Simulation summary

Zr₂CTe [R3m]
functional: DFT-r2SCAN
energy above the convex hull: 19 meV per atom
atomization energy per atom: 6.35 eV atom⁻¹
DOS at EF: 0.18 per eV per atom
unrenormalized Sommerfeld coefficient γ0: 1.68 mJ/(mol K²)
density ρ: 7.34 g/cc
spin-orbit-corrected formation energy per atom: -1.027 eV atom⁻¹

Sr2Ag7Ga [P-4m2]
functional: DFT-r2SCAN
energy above the convex hull: 91 meV per atom
atomization energy per atom: 2.81 eV atom⁻¹
DOS at EF: 0.36 per eV per atom
unrenormalized Sommerfeld coefficient γ0: 8.5 mJ/(mol K²)
density ρ: 7.22 g/cc

W5RhIr6 [Immm]
functional: DFT-r2SCAN
energy above the convex hull: 49 meV per atom
atomization energy per atom: 7.61 eV atom⁻¹
DOS at EF: 0.50 per eV per atom
unrenormalized Sommerfeld coefficient γ0: 14.3 mJ/(mol K²)
density ρ: 20.44 g/cc
spin-orbit-corrected formation energy per atom: -0.265 eV atom⁻¹

Ta₄Ir₅ [I4/mmm]
functional: DFT-r2SCAN
energy above the convex hull: 34 meV per atom
atomization energy per atom: 8.14 eV atom⁻¹
DOS at EF: 0.61 per eV per atom
unrenormalized Sommerfeld coefficient γ0: 13.05 mJ/(mol K²)
density ρ: 19.72 g/cc
spin-orbit-corrected formation energy per atom: -0.651 eV atom⁻¹

Y4PdCu2Zn [R-3m]
functional: DFT-r2SCAN
energy above the convex hull: 19 meV per atom
atomization energy per atom: 4.16 eV atom⁻¹
DOS at EF: 0.54 per eV per atom
unrenormalized Sommerfeld coefficient γ0: 10.16 mJ/(mol K²)
density ρ: 6.34 g/cc

BaRuP [P4/nmm]
functional: r2SCAN+rVV10
energy above the convex hull: 0.0 meV per atom
atomization energy per atom: 5.13 eV atom⁻¹
DOS at EF: 0.59 per eV per atom
unrenormalized Sommerfeld coefficient γ0: 4.20 mJ/(mol K²)
density ρ: 5.54 g/cc

Ba₃LaTa₂O₉ [P3̄m1]
functional: DFT-r2SCAN
energy above the convex hull: 44 meV per atom
atomization energy per atom: 6.70 eV atom⁻¹
DOS at EF: 0.26 per eV per atom
unrenormalized Sommerfeld coefficient γ0: 9.2 mJ/(mol K²)
density ρ: 7.53 g/cc
spin-orbit-corrected formation energy per atom: -3.268 eV atom⁻¹

Y3AlO [Pm-3m]
functional: DFT-r2SCAN
energy above the convex hull: 12 meV per atom
atomization energy per atom: 5.24 eV atom⁻¹
DOS at EF: 0.57 per eV per atom
unrenormalized Sommerfeld coefficient γ0: 6.75 mJ/(mol K²)
density ρ: 4.89 g/cc

Ca₅Au₁₂Al₂ [C2/m]
functional: DFT-r2SCAN
energy above the convex hull: 78 meV per atom
atomization energy per atom: 3.73 eV atom⁻¹
DOS at EF: 0.35 per eV per atom
unrenormalized Sommerfeld coefficient γ0: 15.8 mJ/(mol K²)
density ρ: 10.97 g/cc
spin-orbit-corrected formation energy per atom: -0.647 eV atom⁻¹

Hf₂NbRh [P4/mmm]
functional: DFT-r2SCAN
energy above the convex hull: 95 meV per atom
atomization energy per atom: 6.55 eV atom⁻¹
DOS at EF: 1.01 per eV per atom
unrenormalized Sommerfeld coefficient γ0: 9.48 mJ/(mol K²)
density ρ: 12.58 g/cc
spin-orbit-corrected formation energy per atom: -0.402 eV atom⁻¹

Ti₂MoFe [P4/mmm]
functional: DFT-r2SCAN
energy above the convex hull: 85 meV per atom
atomization energy per atom: 5.00 eV atom⁻¹
DOS at EF: 1.06 per eV per atom
unrenormalized Sommerfeld coefficient γ0: 9.96 mJ/(mol K²)
density ρ: 6.98 g/cc

ScCoCuAl [F4̄3m]
functional: DFT-r2SCAN
energy above the convex hull: 29 meV per atom
atomization energy per atom: 4.46 eV atom⁻¹
DOS at EF: 0.44 per eV per atom
unrenormalized Sommerfeld coefficient γ0: 4.16 mJ/(mol K²)
density ρ: 5.64 g/cc

YRh₂Cu₃ [P6/mmm]
functional: DFT-r2SCAN
energy above the convex hull: 95 meV per atom
atomization energy per atom: 4.74 eV atom⁻¹
DOS at EF: 0.86 per eV per atom
unrenormalized Sommerfeld coefficient γ0: 12.18 mJ/(mol K²)
density ρ: 8.75 g/cc

La₃Sc₂Zn₃ [Immm]
functional: DFT-r2SCAN
energy above the convex hull: 67 meV per atom
atomization energy per atom: 3.26 eV atom⁻¹
DOS at EF: 0.96 per eV per atom
unrenormalized Sommerfeld coefficient γ0: 18.08 mJ/(mol K²)
density ρ: 5.64 g/cc

Zr₂MoGa [P4/mmm]
functional: DFT-r2SCAN
energy above the convex hull: 68 meV per atom
atomization energy per atom: 5.33 eV atom⁻¹
DOS at EF: 0.58 per eV per atom
unrenormalized Sommerfeld coefficient γ0: 5.44 mJ/(mol K²)
density ρ: 7.70 g/cc

YSc₃Sb₄ [Cmmm]
functional: r2SCAN+rVV10
energy above the convex hull: 14 meV per atom
atomization energy per atom: 4.71 eV atom⁻¹
DOS at EF: 0.14 per eV per atom
unrenormalized Sommerfeld coefficient γ0: 2.64 mJ/(mol K²)
density ρ: 5.62 g/cc
spin-orbit-corrected formation energy per atom: -1.187 eV atom⁻¹

Y₃Sc [P6̄m2]
functional: DFT-r2SCAN
energy above the convex hull: 40 meV per atom
atomization energy per atom: 4.06 eV atom⁻¹
DOS at EF: 0.79 per eV per atom
unrenormalized Sommerfeld coefficient γ0: 7.48 mJ/(mol K²)
density ρ: 4.10 g/cc

Zr₂Ni₆Ge [P3̄m1]
functional: DFT-r2SCAN
energy above the convex hull: 76 meV per atom
atomization energy per atom: 5.23 eV atom⁻¹
DOS at EF: 0.67 per eV per atom
unrenormalized Sommerfeld coefficient γ0: 14.13 mJ/(mol K²)
density ρ: 8.45 g/cc

Ca₂Ir₂In₃Ge [Cm]
functional: DFT-r2SCAN
energy above the convex hull: 49 meV per atom
atomization energy per atom: 4.26 eV atom⁻¹
DOS at EF: 0.46 per eV per atom
unrenormalized Sommerfeld coefficient γ0: 8.64 mJ/(mol K²)
density ρ: 8.55 g/cc
spin-orbit-corrected formation energy per atom: -0.566 eV atom⁻¹

Sr₈In₃ [P1̄]
functional: DFT-r2SCAN
energy above the convex hull: 2 meV per atom
atomization energy per atom: 2.33 eV atom⁻¹
DOS at EF: 0.21 per eV per atom
unrenormalized Sommerfeld coefficient γ0: 5.5 mJ/(mol K²)
density ρ: 3.86 g/cc

MgZrPd [P6̄2m]
functional: DFT-r2SCAN
energy above the convex hull: 52 meV per atom
atomization energy per atom: 4.29 eV atom⁻¹
DOS at EF: 0.79 per eV per atom
unrenormalized Sommerfeld coefficient γ0: 5.58 mJ/(mol K²)
density ρ: 6.47 g/cc

TiFeSi₂ [Immm]
functional: DFT-r2SCAN
energy above the convex hull: 0.0 meV per atom
atomization energy per atom: 5.24 eV atom⁻¹
DOS at EF: 0.43 per eV per atom
unrenormalized Sommerfeld coefficient γ0: 4.04 mJ/(mol K²)
density ρ: 5.21 g/cc

Na₂UPuS₄ [P2/m]
functional: DFT-r2SCAN
energy above the convex hull: 0.0 meV per atom
atomization energy per atom: 4.69 eV atom⁻¹
DOS at EF: 0.32 per eV per atom
unrenormalized Sommerfeld coefficient γ0: 6.08 mJ/(mol K²)
density ρ: 5.70 g/cc
spin-orbit-corrected formation energy per atom: -1.830 eV atom⁻¹

NbVPt₄ [Pmmm]
functional: DFT-r2SCAN
energy above the convex hull: 27 meV per atom
atomization energy per atom: 6.32 eV atom⁻¹
DOS at EF: 0.49 per eV per atom
unrenormalized Sommerfeld coefficient γ0: 6.90 mJ/(mol K²)
density ρ: 16.8 g/cc
spin-orbit-corrected formation energy per atom: -0.663 eV atom⁻¹

NiPdSi2 [P21/m]
functional: DFT-r2SCAN
energy above the convex hull: 38 meV per atom
atomization energy per atom: 4.99 eV atom⁻¹
DOS at EF: 0.32 per eV per atom
unrenormalized Sommerfeld coefficient γ0: 3.00 mJ/(mol K²)
density ρ: 6.86 g/cc

RhZn₂ [I4₁/amd]
functional: DFT-r2SCAN
energy above the convex hull: 27 meV per atom
atomization energy per atom: 3.20 eV atom⁻¹
DOS at EF: 0.35 per eV per atom
unrenormalized Sommerfeld coefficient γ0: 2.49 mJ/(mol K²)
density ρ: 9.54 g/cc

Sc₃Ag₄Ge₂ [P6̄2m]
functional: DFT-r2SCAN
energy above the convex hull: 38 meV per atom
atomization energy per atom: 3.96 eV atom⁻¹
DOS at EF: 0.39 per eV per atom
unrenormalized Sommerfeld coefficient γ0: 8.28 mJ/(mol K²)
density ρ: 7.00 g/cc

Y₂GaSb [Cmcm]
functional: r2SCAN+rVV10
energy above the convex hull: 45 meV per atom
atomization energy per atom: 4.67 eV atom⁻¹
DOS at EF: 0.30 per eV per atom
unrenormalized Sommerfeld coefficient γ0: 2.88 mJ/(mol K²)
density ρ: 5.71 g/cc
spin-orbit-corrected formation energy per atom: -1.046 eV atom⁻¹

Ta2VW3 [P4/mmm]
functional: DFT-r2SCAN
energy above the convex hull: 70 meV per atom
atomization energy per atom: 7.48 eV atom⁻¹
DOS at EF: 0.79 per eV per atom
unrenormalized Sommerfeld coefficient γ0: 11.22 mJ/(mol K²)
density ρ: 16.64 g/cc
spin-orbit-corrected formation energy per atom: -0.061 eV atom⁻¹

Ni8Pt2Cu [C2/m]
functional: DFT-r2SCAN
energy above the convex hull: 49 meV per atom
atomization energy per atom: 4.79 eV atom⁻¹
DOS at EF: 0.99 per eV per atom
unrenormalized Sommerfeld coefficient γ0: 25.7 mJ/(mol K²)
density ρ: 12.01 g/cc
spin-orbit-corrected formation energy per atom: -0.023 eV atom⁻¹

NiPt₅Te₁₂ [C2/m]
functional: r2SCAN+rVV10
energy above the convex hull: 15 meV per atom
atomization energy per atom: 4.02 eV atom⁻¹
DOS at EF: 0.31 per eV per atom
unrenormalized Sommerfeld coefficient γ0: 13.0 mJ/(mol K²)
density ρ: 9.17 g/cc
spin-orbit-corrected formation energy per atom: -0.361 eV atom⁻¹

La₆MgTe₈ [Fm3̄m]
functional: r2SCAN+rVV10
energy above the convex hull: 30 meV per atom
atomization energy per atom: 4.87 eV atom⁻¹
DOS at EF: 0.34 per eV per atom
unrenormalized Sommerfeld coefficient γ0: 12.2 mJ/(mol K²)
density ρ: 5.89 g/cc
spin-orbit-corrected formation energy per atom: -1.711 eV atom⁻¹